With r²SCAN, we obtain for Ba7Cu3 in P63mc an energy above the convex hull of 75 meV/atom, a cohesive energy per atom of 2.54 eV/atom, a density of states at the Fermi level of 0.89 per eV per atom, a bare Sommerfeld coefficient of 20.9 mJ/(mol K²) and a density of 4.31 g/cm3.
Calculations on monoclinic Hf2 N2 Ti1 Zr1 in Pm ((1+1) SL) with PBEsol+DMFT yield a Sommerfeld coefficient γ of 13.110 mJ/(mol K²).
Calculations on monoclinic Bi1 La4 Se1 Te2 in P2/m with r2SCAN+rVV10 yield an energy above the convex hull of 22 meV/atom, a cohesive energy per atom of 5.20 eV/atom, a density of states at the Fermi level of 0.51 per eV per atom, a bare Sommerfeld coefficient of 9.68 mJ/(mol K²), a density of 6.91 g/cm3 and a SOC-corrected formation energy of -1.800 eV/atom.
Calculations on monoclinic Cu11 Ga1 La1 in C2/m with r²SCAN yield an energy above the convex hull of 41 meV/atom, a cohesive energy per atom of 3.91 eV/atom, a density of states at the Fermi level of 0.33 per eV per atom, a bare Sommerfeld coefficient of 10.0 mJ/(mol K²) and a density of 8.52 g/cm3.
Calculations on triclinic F1 Ga1 O4 S1 in P-1 with r²SCAN yield a constant-volume heat capacity at 50 K of 15.4 J/(mol K), a constant-volume heat capacity at 100 K of 46.2 J/(mol K), a constant-volume heat capacity at 200 K of 89.6 J/(mol K), a constant-volume heat capacity at 298 K of 114.8 J/(mol K), a constant-volume heat capacity at 600 K of 150.5 J/(mol K) and a constant-volume heat capacity at 1000 K of 164.5 J/(mol K).
Calculations on Re2FeSn3 in Cmmm with PBEsol+DMFT yield a Sommerfeld coefficient γ of 67.92 mJ/(mol K²).
With r²SCAN, we obtain for V5MoFe2 in I4/mmm an energy above the convex hull of 24 meV/atom, a cohesive energy per atom of 4.87 eV/atom, a density of states at the Fermi level of 0.56 per eV per atom, a bare Sommerfeld coefficient of 10.64 mJ/(mol K²) and a density of 7.31 g/cm3.
Calculations on orthorhombic Co1 Lu1 Si1 in Pnma with r²SCAN yield an energy above the convex hull of 0.0 meV/atom, a cohesive energy per atom of 5.29 eV/atom, a density of states at the Fermi level of 0.58 per eV per atom, a bare Sommerfeld coefficient of 4.08 mJ/(mol K²) and a density of 9.24 g/cm3.
With a learned potential, harmonic, at constant volume, without any electrons' part, on a structure that the potential relaxed and DFT didn't, we obtain for tetragonal Be2 In1 Zr2 in P4/mbm a harmonic phonon heat capacity at 298 K calculated with a machine-learned potential of 105.5 J/(mol K).
With r2SCAN+U, we obtain for monoclinic Ca2 Ge1 Mn1 O6 in P21/c a constant-volume heat capacity at 50 K of 15 J/(mol K), a constant-volume heat capacity at 100 K of 65 J/(mol K), a constant-volume heat capacity at 200 K of 148 J/(mol K), a constant-volume heat capacity at 298 K of 190 J/(mol K), a constant-volume heat capacity at 600 K of 231 J/(mol K) and a constant-volume heat capacity at 1000 K of 243 J/(mol K).
With r²SCAN, we obtain for trigonal N3 Y2 Zr1 in P-3m1 an energy above the convex hull of 6 meV/atom, a cohesive energy per atom of 6.69 eV/atom, a density of states at the Fermi level of 0.18 per eV per atom, a bare Sommerfeld coefficient of 2.52 mJ/(mol K²) and a density of 6.33 g/cm3.
With r²SCAN, we obtain for tetragonal Co1 Fe1 Hf1 Si2 in I-4m2 an energy above the convex hull of 35 meV/atom, a cohesive energy per atom of 5.60 eV/atom, a density of states at the Fermi level of 0.47 per eV per atom, a bare Sommerfeld coefficient of 5.55 mJ/(mol K²), a density of 8.79 g/cm3 and a SOC-corrected formation energy of -0.576 eV/atom.